DFT results

At the r2SCAN level, Pt2V5Ta [P-4m2] shows a DOS at the Fermi level (SOC included) of 0.92 per eV per atom and an E_coh with spin-orbit coupling of 5.61 eV per atom.
At the r2SCAN level, SnPt6Ni5 [Immm] shows a DOS at the Fermi level (SOC included) of 0.94 per eV per atom.